compound, space group, system, theory, remark, result
B4CO4, I-4, at 2.5 GPa, DFT (r2SCAN), -, lowest optical phonon at the zone centre (negative if imaginary) 492.1 cm⁻¹; mean lattice thermal conductivity at 300 K 145.5 W/(m K); lattice thermal conductivity across the c axis at 300 K 147.6 W/(m K); lattice thermal conductivity along the c axis at 300 K 141.2 W/(m K); mean lattice thermal conductivity at 300 K with a single isotope of each element 154.4 W/(m K)
Fe5Ge7, No. 107, -, DFT (r2SCAN), doubtful, volume 14.7 Å³ per atom
Ti2Cr, No. 139, +3% (001) biaxial strain, DFT (LDA), -, volume 14.4 Å³ per atom
Ba3AgBi2O9, No. 164, -, DFT (r2SCAN), -, density 7.73 g/cm³
Ba4AgAuO6, No. 63, "K_Ba defect, site 8e, (x, y, z) = (0.35, 0, 0), μ limit with the lowest defect E_form", r²SCAN with HSE06 band edges, further charges may be stable, formation energy with Fermi level at valence band top (charge 0) 0.89 eV; formation energy with Fermi level at valence band top (charge -1) 1.11 eV
CaLa2Zn, No. 71, "(001) face, t_film = 6.1 Å", hybrid DFT (HSE06), -, work function 2.66 eV
germanium-I, -, Sn_Ge-S_Ge complex, DFT (r2SCAN), -, transition level above valence band (+2/+1) 0.08 eV
C5H6ClNO5, No. 2, -, hybrid DFT (HSE06), -, theoretical least direct gap 4.14 eV; theoretical band gap with spin-orbit coupling 4.01 eV